Computed values

Calculations on a (102)-oriented surface of ThNi5Si3 (thorium nickel silicide) (Pnma) (nonmagnetic calculation) with r²SCAN yield a surface energy of 1.99 J/m².
Calculations on the (01-2) NbScCa2Si2O10 surface (P-1) with r²SCAN yield a surface energy of 1.02 J/m².
Calculations on the (10-10) surface of ErMgTl (P-62m) with r²SCAN yield a surface energy of 1.19 J/m².
With r2SCAN+SOC, we obtain for the (100) surface of Pd8SbP2 (C2/m) (7.1 Å film) (remark: doubtful: it includes the strain energy of another functional's geometry) a surface energy of 1.14 J/m².
With HISS, we obtain for a (100)-oriented surface of SrAu3Si2 (strontium gold silicide) (C2/m) (14.6 Å slab) (remark: doubtful: it includes the strain energy of another functional's geometry) a surface energy of 0.87 J/m².
With r2SCAN+U+rVV10, we obtain for a (110)-oriented surface of Cu(NO3)2 (copper dinitrate) (I4_1/a) a surface energy of 0.12 J/m².
With HSE06, we obtain for the (001) surface of Ba4PdAu (C2/c) (12.7 Å film) (remark: doubtful: it includes the strain energy of another functional's geometry) a surface energy of 0.30 J/m².
With PBEsol, we obtain for the (111) surface of NiPdTe (Pnma) (no spin) a surface energy of 0.94 J/m².
With r²SCAN, we obtain for the (0001) surface of ScInS2 (P63/mmc) a surface energy of 0.07 J/m².
Calculations on a (11-20)-oriented surface of Ba-Cu-Zn compound Ba2CuZn (R3m) (8.9 Å slab) with r2SCAN+SOC (remark: doubtful: it includes the strain energy of another functional's geometry) yield a surface energy of 0.51 J/m².
Calculations on a (010)-oriented surface of Sc-Co-Cu compound Sc8CoCu2 (C2/m) (terminated by Sc8CoCu2 over Sc8CoCu2) with r²SCAN yield a surface energy of 1.34 J/m².
Calculations on the (010) surface of Sc2ZrMoO8 (Cmmm) (ending in 2 O over Sc2ZrMoO4) with r²SCAN yield a surface energy of 0.53 J/m².
Calculations on a (100)-oriented surface of In3Al2P5 (indium aluminum phosphide) (C2/m) (16.2 Å slab) with SOGGA (remark: doubtful: it includes the strain energy of another functional's geometry) yield a surface energy of 0.98 J/m².
With r²SCAN, we obtain for a (001)-oriented surface of Ba3In2O6 (barium indium oxide) (I4/mmm) a surface energy of 0.67 J/m².
With r²SCAN, we obtain for a (10-11)-oriented surface of NiTiF6 (nickel titanium fluoride) (R-3) a surface energy of 0.58 J/m².
With r²SCAN, we obtain for the (11-20) surface of YGa3Al2 (P-3m1) (9.0 Å film) a surface energy of 1.03 J/m².
With r2SCAN+rVV10, we obtain for a (010)-oriented surface of LiAlGe6 (lithium aluminum germanide) (P-1) (remark: may be polar) a surface energy of 1.11 J/m².
Calculations on a (010)-oriented surface of Y3HfN4 (yttrium hafnium nitride) (Cmmm) with r²SCAN yield a surface energy of 1.27 J/m².
With r²SCAN, we obtain for a (10-12)-oriented surface of TaCoAs2 (tantalum cobalt arsenide) (P6_3/mmc) (nonmagnetic calculation) a surface energy of 1.65 J/m².
With r²SCAN, we obtain for a (110)-oriented surface of La-Rh compound LaRh (Cmcm) (terminated by La over Rh) a surface energy of 1.15 J/m².
Calculations on the (110) anatase-type zirconium(IV) oxide surface (I4_1/amd) (7.1 Å slab) with PBEsol yield a surface energy of 1.69 J/m². Measurements on ZrO2 (monoclinic, P21/c) find a mean surface energy of 1.9 J/m² (surface enthalpy, derived from experimental data).
Calculations on a (110)-oriented surface of Sc5Ir4Si10 (scandium iridium silicide) (P4/mbm) (terminated by half a plane of Sc over 2 Si) with r²SCAN yield a surface energy of 1.52 J/m².
With PBEsol, we obtain for a (110)-oriented surface of Co-Ni compound CoNi5 (P4/mmm) (6.9 Å slab) a surface energy of 2.72 J/m².
Calculations on the (021) surface of ZrSi2 (Cmcm) with r²SCAN yield a surface energy of 1.44 J/m².